{"formula": "Zr5Si3N", "sg": "P63/mcm", "xc": "r²SCAN", "volume of the conventional unit cell (18 atoms) [Å³]": 304.9}